Task: estimate the r²SCAN + SOC result for electron transport in SnZnAsP [I2_12_12_1] (remark: The undoped crystal's own electrons and holes change the coefficient by 10 μV/K or more up to 10¹⁸ per cm³ at 900 K, and the second set's often at heavier doping and lower temperature too. Those values hang on the gap, and on giving electrons and holes the same relaxation time. r2SCAN usually makes a gap too narrow. HSE06 gives these bands a gap of 1.13 eV).
Answer: thermopower at 900 K for a doping level of 1e+18 cm⁻³ -359 μV K⁻¹, thermopower at 900 K for a doping level of 1e+19 cm⁻³ -230 μV K⁻¹ and thermopower at 900 K for a doping level of 1e+20 cm⁻³ -186 μV K⁻¹

Task: estimate the r2SCAN meta-GGA result for the (111) Cs4OCNCl3 surface [I4mm].
Answer: surface energy σ 0.16 J m-2